First-principles data

Pb3SeSI2 (Cm)
functional: SevenNet-0 (machine-learned potential)
cell volume V: 525.2 Å³
number of atoms in the cell: 14

rocksalt PbTe
functional: SCAN
cell volume V (8 atoms): 272.6 Å³